Simulation summary

With r2SCAN+U+rVV10, we obtain for CsCo2PuBr8 [R-3] an energy above hull of 62 meV/atom, a density of 4.82 g/cm³ and a formation energy with spin-orbit coupling of -1.278 eV/atom.
With DFT (r2SCAN), we obtain for orthorhombic Ca2MgS3 [#71] an energy above hull of 40 meV/atom, a cohesive energy of 4.62 eV/atom and a density of 2.61 g/cm³.
Calculations on A15 Cr3Ge (-4.5% biaxial strain parallel to (111)) with DFT-PBEsol yield a lowest optical phonon at the zone centre (negative if imaginary) of 170.2 cm⁻¹.
With r2SCAN+rVV10 with HSE06 band edges, we obtain for F on O's site in Pd(NO3)2 [P21/c] (site 4e at 0.03 0.19 0.21, in equilibrium with the phases into which the crystal would decompose) (remark: further charges may be stable) a formation energy with Fermi level in mid gap of 1.48 eV.
With DFT (r2SCAN), we obtain for hexagonal Zr3Pd2CuZn3 [#189] a states at the Fermi level of 0.64 per eV per atom.
Calculations on a strontium-for-zirconium substitution in orthorhombic PbZrO3 with the study of a defect (r2SCAN, along one configuration coordinate) yield a width of the defect's emission band at half its height, at 300 K of 0.75 eV and a defect's Huang-Rhys factor of 28.5.
Calculations on hydrogen at an interstitial site in orthorhombic CuGaSeS [#24] with hybrid DFT (HSE06) yield a transition level above valence band (+1/-1) of 1.14 eV and a transition level below conduction band (+1/-1) of 0.60 eV.
Calculations on Fm-3m Ag(111) on R-3c NdAlO3(0001), fit 4 with r2SCAN+rVV10 (remark: this method failed a lab check: work of separation) yield a work of separation of 0.647 J/m².
Calculations on Pm-3m HfRu(100) on Pnma Ni2Si(100) with r2SCAN+rVV10 yield a work of separation of 4.93 J/m², a shortest distance across of 2.50 Å and a contact potential of -0.17 eV.
With r2SCAN+rVV10, we obtain for monoclinic Ag2BiAsTe4 [#10] a colour CIELAB (L*) of 90, a colour CIELAB (a*) of -1, a colour CIELAB (b*) of -2 and a colour CIELAB (C*) of 2.
With HSE06+D3(BJ), we obtain for 4Hb-TaS2 (-1% biaxial strain parallel to (0001)) a lowest optical phonon at the zone centre (negative if imaginary) of 26.46 cm⁻¹.
Calculations on orthorhombic ordered Cs0.5Rb0.5LiZnO2 [#21] (uniaxial strain ∥ [001]: +1%) with DFT (r2SCAN) (remark: without LO-TO splitting) yield a highest zone-center phonon frequency of 559 cm-1.